tetragonal Rb2SeBr2Cl4 (No. 139) was studied in PBEsol, harmonic, where its top of the phonon spectrum by PBEsol equals 313 cm⁻¹, its most imaginary phonon (negative, or 0 if there is none) by PBEsol equals 0 cm⁻¹, its frequency of the lowest optical phonon at the zone's centre by PBEsol (negative if imaginary) equals 21 cm⁻¹, its harmonic heat capacity at 298 K by PBEsol equals 216.9 J/(mol K), its mean frequency of Rb's vibrations by PBEsol equals 50 cm⁻¹ and its root-mean-square displacement of Rb along one axis at 298 K by PBEsol equals 0.219 Å.

Within PBEsol, harmonic, orthorhombic Gd2UO6 (No. 71) is found to have a top of the phonon spectrum by PBEsol of 645 cm⁻¹, a most imaginary phonon (negative, or 0 if there is none) by PBEsol of 0 cm⁻¹, a lowest optical phonon at Γ (negative if imaginary) by PBEsol of 102 cm⁻¹ and a harmonic heat capacity at 298 K by PBEsol of 180.9 J/(mol K).